When HfNi4As4 (P-6m2) is calculated with r²SCAN+rVV10, the formation energy is -0.43 eV/atom.

When SrBiGaO5 (C2/c) is calculated with r²SCAN shifted to the HSE06 gap, the long-wavelength limit of the optical refractive index n_∞ is 2.00, the high-frequency dielectric constant ε_∞ is 4.01, the optical constant n at 589 nm is 2.10, the Δn (long-wavelength limit) is 0.032, the birefringence at a wavelength of 589 nm is 0.053 and the energy at which direct absorption first reaches 1 per micrometre is 2.87 eV.

We ran HSE06 on RbInS2 (C2/c) and found that its formation energy is -1.08 eV/atom.

We ran r²SCAN on BaV2As2 (I4/mmm) and found that its maximum spin moment within an atomic sphere is 1.55 Bohr magnetons.

When La3AcO4Cl4 (Pmm2) is calculated with HSE06, the calculated direct gap E_g^dir is 5.73 eV, the calculated E_g (with SOC) is 5.66 eV and the calculated minimum direct band gap with spin-orbit coupling is 5.66 eV.

We ran EAM (force field) on Pt2AgAu5 (I4/mmm) and found that its Hill shear modulus is 34.40 GPa, its modulus of elasticity (Hill average) is 96.88 GPa, its highest zone-center phonon frequency of the computed cell is 168.3 cm-1, its enthalpy of mixing ΔH_mix from the Pm-3m end members PtAg3 and PtAu3 is -14.50 meV/atom, its ν_H is 0.408 and its v_L (polycrystal) is 3.425 km s⁻¹.

When Zr5NiSb3 (P6_3/mcm) is calculated with r²SCAN, the rigidity modulus is 68.0 GPa, the Young's modulus of elasticity is 172 GPa, the Poisson's ratio σ is 0.27, the density ρ is 7.86 g cm⁻³, the bulk modulus of elasticity is 124 GPa and the universal elastic anisotropy index is 0.11.

We ran r²SCAN+rVV10 on La8Bi4AsTe3 (R-3m) and found that its NN La–As separation is 3.15 Å, its NN La–Bi separation is 3.24 Å and its NN La–Te separation is 3.26 Å.